DFT-HSE06 predicts that LuAuPb [F-43m] has a theoretical band gap with SOC of 0.00 eV. DFT-HSE06 predicts that F23InK8Mg7O [P4mm] has a theoretical band gap with SOC of 6.02 eV. DFT-r2SCAN predicts that SrIrAl5 [P4/mmm] has a theoretical band gap with SOC of 0.00 eV. DFT-r2SCAN gives TiTaSn4 [I4/mcm] a theoretical band gap with SOC of 0.00 eV. r2SCAN+rVV10 predicts that CaEuBi [I4/mmm] has a theoretical band gap with SOC of 0.00 eV. DFT-r2SCAN gives B2Ru3Yb [P6/mmm] a theoretical band gap with SOC of 0.00 eV. r2SCAN+rVV10 gives Sr2Ag4BiSb3 [P-4m2] a theoretical band gap with SOC of 0.00 eV. DFT-HSE06 predicts that a disordered solid solution of SnxHf1−xO2 (x = 0.619) [P42/mnm] has a theoretical band gap with SOC of 3.92 eV and a theoretical bowing constant of the band gap of -0.08 eV. DFT-HSE06 gives a disordered solid solution of BN1−xPx (x = 0.25) [P21/m] (remark: The cell didn't keep the structure that is given, since its atoms moved up to 1.9 Å from their sites and it was strained by 19%, so its values are those of a distorted form) a theoretical band gap with SOC of 3.56 eV. DFT-HSE06 predicts that a disordered solid solution of ZnxMg1−xO (x = 0.633) [P63mc] has a theoretical band gap with SOC of 3.36 eV and a theoretical bowing constant of the band gap of 0.52 eV. DFT-HSE06 gives a random alloy of Ca0.75Sr0.25SiO3 [P-1] a theoretical band gap with SOC of 6.46 eV and a theoretical bowing constant of the band gap of 0.18 eV. DFT-HSE06 predicts that AuGeSb [C2] has a theoretical band gap with SOC of 0.07 eV. DFT-r2SCAN predicts that CaRuSn [P4/nmm] has a theoretical band gap with SOC of 0.00 eV. DFT-r2SCAN predicts that Nb5Pt3 [Cmmm] has a theoretical band gap with SOC of 0.00 eV. DFT-HSE06 gives As4Hf3NiPd3 [Pm] a theoretical band gap with SOC of 0.00 eV. DFT-r2SCAN gives Ag3PdSn4Sr2 [P-4m2] a theoretical band gap with SOC of 0.00 eV. DFT-r2SCAN gives Mg8Pt2Si [Immm] a theoretical band gap with SOC of 0.00 eV. DFT-r2SCAN gives Sc3ZrIr [C2/m] a theoretical band gap with SOC of 0.00 eV. r2SCAN+rVV10 predicts that Ca6PtSb2 [P-62m] has a theoretical band gap with SOC of 0.00 eV. DFT-r2SCAN gives cubic barium metaplumbate a theoretical band gap with SOC of 0.00 eV. r2SCANh gives Al15As15Ge2S16Zn16 [R3m] a theoretical band gap with SOC of 1.85 eV, a D_calc of 3.94 g cm⁻³ and an energy relative to competing phases of 37 meV/atom. DFT-HSE06 gives a disordered solid solution of (AgxCu1−x)2ZnSiS4 (x = 0.25) [Pc] a theoretical band gap with SOC of 2.97 eV and a theoretical bowing constant of the band gap of 0.42 eV. DFT-r2SCAN gives Ca3Ga2Sn2 [C2/m] a theoretical band gap with SOC of 0.00 eV. DFT-HSE06 predicts that BiIrTe [P21/c] has a theoretical band gap with SOC of 0.00 eV.